Simulation summary

PET-OMAD-S (machine-learned potential) run on orthorhombic Au2RbBr3 (Cmcm) finished: unit cell volume (Z = 4) = 731.9 Å³
r²SCAN+rVV10 run on orthorhombic ScRbF4 (Cmcm) finished: volume of the unit cell (24 atoms) = 416.9 Å³
PBEsol run on trigonal MoTiN2 (P-3m1) finished: unit-cell volume (Z = 1) = 38.56 Å³, volume per atom = 9.641 Å³
r2SCAN run on hexagonal HfSb (P6_3/mmc) finished: cell volume = 99.32 Å³, number of atoms in the cell = 4
HSEsol run on CuCd(SeO3)2 (P21/c) finished: unit cell volume (40 atoms) = 557.2 Å³, volume per atom = 13.93 Å³
HISS run on cubic Rh6Y2BC (Fm-3m) finished: unit cell volume = 564.3 Å³, number of atoms in the cell = 40
r²SCANh run on tetragonal Sn4HfBe5Cu4Li6S20 (I-4) finished: volume of the unit cell (Z = 2) = 1522 Å³, volume per atom = 19.02 Å³
PBEsol run on BaPH (R3m) finished: cell volume (hexagonal axes) = 212.8 Å³, number of formula units Z = 3
Buckingham (force field) run on anatase TiO2 (I4_1/amd) finished: cell volume V = 136.0 Å³, number of atoms in the cell = 12
PET-OMat-S+D3(BJ) (machine-learned potential) run on triclinic SnSiAs2S2 (P1) finished: unit cell volume = 147.6 Å³, number of formula units Z = 1, volume per atom = 24.60 Å³
PET-OMat-S (machine-learned potential) run on trigonal MnMgTe2 (P3m1) finished: unit cell volume = 400.7 Å³, number of atoms in the cell = 12
HSE06 run on hexagonal PtZr3Hf3Sb2 (P-62m) finished: volume of the unit cell (Z = 1) = 193.3 Å³
PBEsol run on Ba4ZnCd3Sn4 (Imm2) finished: unit cell volume = 773.5 Å³, number of atoms in the cell = 24
Stillinger-Weber (force field) run on monoclinic ZnCd2SeTeS (Cc) finished: unit cell volume = 643.8 Å³, number of formula units Z = 4
PBE run on Cu3In2AlO6 (C2/m) finished: unit-cell volume = 306.4 Å³, number of formula units Z = 2
r2SCAN run on Cu2NiPt (P4/mmm) finished: unit-cell volume = 48.96 Å³, number of formula units Z = 1
PET-OMat-S (machine-learned potential) run on orthorhombic Sn4Pt (Ccce) finished: volume of the unit cell = 496.7 Å³, number of formula units Z = 4
SCAN run on trigonal Pb3SeTe2 (P-3m1) finished: cell volume V (Z = 1) = 194.9 Å³
PBE+D3(BJ) run on trigonal GaIn3Se2Te2 (P3m1) finished: conventional cell volume (8 atoms) = 250.2 Å³, volume per atom = 31.27 Å³
MACE-MPA-0 (machine-learned potential) run on Ta2SnO6 (C2/c) finished: volume of the conventional unit cell (36 atoms) = 483.4 Å³
r2SCAN run on monoclinic Au2RbCs5Br4 (C2) finished: cell volume = 1141 Å³, number of atoms in the cell = 24
PBE run on orthorhombic TaTiSi4 (Amm2) finished: cell volume V = 176.1 Å³, number of atoms in the cell = 12
AM05 run on MgZnO2 (P-4m2) finished: volume of the conventional unit cell = 47.44 Å³, number of formula units Z = 1
PBEsol run on monoclinic Pt5Ge (C2/m) finished: cell volume (24 atoms) = 361.6 Å³
r²SCAN+rVV10 run on monoclinic WAlO4F (C2/c) finished: cell volume V (28 atoms) = 383.6 Å³
r2SCAN run on La2PdZn (Amm2) finished: conventional cell volume (Z = 2) = 213.3 Å³, volume per atom = 26.66 Å³
r2SCAN run on MgGaAs (C2) finished: volume of the conventional unit cell = 268.9 Å³, number of formula units Z = 4
r2SCAN run on trigonal B3Al3N5P (P3m1) finished: volume of the unit cell (12 atoms) = 114.5 Å³, volume per atom = 9.541 Å³
r2SCAN run on tetragonal AgNbZr2 (P4/mmm) finished: conventional cell volume = 81.16 Å³, number of formula units Z = 1
r2SCAN run on tetragonal CsBC4N4 (I4_1/a) finished: unit cell volume (40 atoms) = 819.2 Å³, volume per atom = 20.48 Å³
PBE run on CuPt-ordered GaInSb2 (R3m) finished: unit cell volume (hexagonal axes) = 396.0 Å³, number of formula units Z = 3
r2SCAN run on monoclinic Cs4As2O7 (C2) finished: unit cell volume (26 atoms) = 568.1 Å³